Calculated properties

r2SCAN gives LaB2O4F (Pbca) a b-axis electron effective mass of 28 mₑ and a m$_{e}$*[001] of 49 mₑ.
r2SCAN predicts that As1 O6 Sr3 (#36) has a m$_{e}$*[001] of 2.0 mₑ.
r2SCAN predicts that Ba1 Br1 O2 Tl1 (#63) has a m$_{e}$* along a of 0.56 mₑ, a b-axis electron effective mass of 0.57 mₑ and a m$_{e}$*[001] of 0.60 mₑ.
r2SCAN+rVV10 gives Cl8 Ga2 Ge1 (#12) an electron mass 16° off the [101] direction of 0.56 mₑ, an electron mass 23° off the [10−1] direction of 1.6 mₑ and a b-axis electron effective mass of 1.7 mₑ.
r2SCAN gives Li3 Np2 Pu1 Se6 (#12) an electron effective mass perpendicular to the bc plane of 3.9 mₑ, a m$_{e}$*[001] of 10 mₑ and a b-axis electron effective mass of 18 mₑ.
r2SCAN+rVV10 predicts that C$_{5}$H$_{9}$N$_{3}$ (#19) has a m$_{e}$* along a of 4.8 mₑ, a b-axis electron effective mass of 5.2 mₑ and a m$_{e}$*[001] of 17 mₑ.
r2SCAN+rVV10 gives Hf1 Rb2 S4 (#61) a b-axis electron effective mass of 1.6 mₑ, a m$_{e}$* along a of 3.1 mₑ and a m$_{e}$*[001] of 14 mₑ.
r2SCAN+rVV10 gives Al1 P2 Rb3 (#72) a m$_{e}$* along a of 0.20 mₑ, a b-axis electron effective mass of 0.27 mₑ and a m$_{e}$*[001] of 0.33 mₑ.
r2SCAN predicts that Cl8 Cu1 Na6 (#139) has an effective mass of electrons in the (001) plane of 9.2 mₑ.
r2SCAN predicts that B3 Ca1 H1 O6 (#33) has a m$_{e}$*[001] of 0.65 mₑ, a b-axis electron effective mass of 0.66 mₑ and a m$_{e}$* along a of 0.72 mₑ.
r2SCAN+U+rVV10 predicts that Br4 Fe1 Mg1 (#12) has a b-axis electron effective mass of 0.79 mₑ and a m$_{e}$* along a of 7.1 mₑ.
r2SCAN predicts that K1 O8 Sb1 V2 (#62) has a b-axis electron effective mass of 1.4 mₑ and a m$_{e}$* along a of 11 mₑ.
r2SCAN+rVV10 predicts that C$_{10}$H$_{16}$Br$_{2}$N$_{2}$O$_{2}$S (#2) has an electron mass 15° off the [111] direction of 15 mₑ and an electron mass 23° off the [1−1−1] direction of 32 mₑ.
r2SCAN predicts that Ag1 S3 Sr1 Y1 (#11) has a b-axis electron effective mass of 0.35 mₑ, a m$_{e}$* at 4° from a of 0.39 mₑ and an effective electron mass at 4° to the ab-plane normal of 2.2 mₑ.
r2SCAN gives Bi2 Cd1 O2 Se2 (#137) an effective mass of electrons in the (001) plane of 0.20 mₑ and a m$_{e}$*[001] of 1.9 mₑ.
r2SCAN+rVV10 predicts that RbNdIn2I6 (R3) has an effective mass of electrons in the (001) plane of 3.9 mₑ and a m$_{e}$*[001] of 2.4 mₑ.
r2SCAN predicts that BaLuGe4N7 (P63mc) has an effective mass of electrons in the (001) plane of 0.25 mₑ and a m$_{e}$*[001] of 0.31 mₑ.
r2SCAN predicts that Ac1 Ir1 O6 Sc1 (#149) has an effective mass of electrons in the (001) plane of 7.4 mₑ and a m$_{e}$*[001] of 6.6 mₑ.
r2SCAN+U+rVV10 gives FeHCl4 (P21/m) a m$_{e}$* at 2° from a of 20 mₑ and a b-axis electron effective mass of 27 mₑ.
r2SCAN+rVV10 predicts that RbCuRhCl6 (C2) has an electron mass 9° off the [101] direction of 13 mₑ and a b-axis electron effective mass of 15 mₑ.
r2SCAN gives Ce1 Li2 Mn1 S4 (#74) a b-axis electron effective mass of 8.0 mₑ.
r2SCAN+rVV10 predicts that C15H12BrNO (P21) has a m$_{e}$* at 4° from a of 6.4 mₑ, a b-axis electron effective mass of 26 mₑ and an effective electron mass at 4° to the ab-plane normal of 46 mₑ.
r2SCAN+U+rVV10 predicts that RbTl2TiBr6 (P-1) has a m$_{e}$* at 2° from a of 2.0 mₑ, an electron effective mass at 23° from the c axis of 7.1 mₑ and a m$_{e}$* at 10° from the (010) plane normal of 17 mₑ.
r2SCAN gives LiLa(CN2)2 (P21/m) a b-axis electron effective mass of 1.7 mₑ, an electron mass 4° off the [101] direction of 3.7 mₑ and a m$_{e}$* at 24° from a of 16 mₑ.
r2SCAN predicts that Mg1 Mo1 O6 Sr2 (#12) has a b-axis electron effective mass of 1.1 mₑ, an electron effective mass at 2° from the c axis of 1.1 mₑ and an effective mass of conduction electrons along a direction inclined 2° to the reciprocal lattice vector a* of 2.1 mₑ.
r2SCAN gives Li4 O8 Pb3 (#166) an effective mass of electrons in the (001) plane of 0.34 mₑ and a m$_{e}$*[001] of 0.49 mₑ.
When O1 Sr1 (Fm-3m) is measured, the electron mass is 0.77 m_e (polaron, Hall mobility). r2SCAN gives O1 Sr1 (#194) an effective mass of electrons in the (001) plane of 0.68 mₑ and a m$_{e}$*[001] of 0.52 mₑ.
r2SCAN+rVV10 gives C4H8F2O6Pb2S2 (C2/c) a b-axis electron effective mass of 1.3 mₑ and a m$_{e}$*[001] of 1.5 mₑ.
r2SCAN+U+rVV10 gives Br8 Cr1 K1 Sn2 (#2) a m$_{e}$* along [101] of 0.93 mₑ, a m$_{e}$* at 12° from the (010) plane normal of 15 mₑ and an electron mass 17° off the [1−1−1] direction of 24 mₑ.
r2SCAN+rVV10 predicts that Ca1 Cl9 Ge2 Rb3 (#164) has an effective mass of electrons in the (001) plane of 0.58 mₑ and a m$_{e}$*[001] of 1.0 mₑ.
r2SCAN gives F6 Gd1 Hg1 Na1 (#143) an effective mass of electrons in the (001) plane of 0.73 mₑ and a m$_{e}$*[001] of 0.59 mₑ.
r2SCAN+rVV10 predicts that CsCeTe4 (P4/nbm) has an effective mass of electrons in the (001) plane of 1.1 mₑ and a m$_{e}$*[001] of 29 mₑ.